According to r2SCAN meta-GGA, a dilute O solute on N's site in rock-salt MnN (Fm-3m) has an E$_{sol}$ at the solubility limit of 0.27 eV and a volume change of 2.9 Å³ per solute atom.

At the PET-OMat-S+D3(BJ) (machine-learned potential) level, SrGaAs (P3m1) shows a bulk modulus B$_{0}$ of 43 GPa.